HSE06 predicts that Cs₂CaH₂F₂ in I4/mmm (at 4 GPa) has a frequency of the lowest Γ-point optical mode (negative values denote imaginary frequencies) of 57.06 cm⁻¹.
rev-vdW-DF2 gives Ta2CTe2 in P-3c1 an energy barrier for interlayer sliding of 0.13 meV/Å^2 and an interlayer sliding barrier (at the harder gap if there are two) of 0.13 meV/Å^2.